Simulation summary

r2SCAN run on Ga13Sn3 (Amm2) finished: formation energy = 0.14 eV per atom
r²SCAN+rVV10 run on GeNb2O7 (C2/c) finished: formation energy = -2.58 eV per atom
r2SCAN run on PdIrF6 (R-3) finished: formation energy = -1.59 eV per atom
PET-MAD-S 1.6 (machine-learned potential) run on Au3Zn (R-3m) finished: formation energy = -0.08 eV per atom
r²SCAN+rVV10 run on KTl2NpBr8 (C2/m) finished: formation energy = -1.28 eV per atom
PBEsol run on Zr3VAu2 (Cm) finished: formation energy = -0.25 eV per atom
PET-MAD-S 1.6 (machine-learned potential) run on SrZrF6 (P312) finished: formation energy = -4.13 eV per atom
r²SCAN+rVV10 run on Pt2IrS6 (C2/m) finished: formation energy = -0.39 eV per atom